Calculated properties

Ba₂CdB₂O₆ [C2/m, monoclinic] by DFT (r2SCAN) => minimum distance from Ba to its nearest neighbors 2.759 Å, first-shell Ba bond distance (max.) 2.919 Å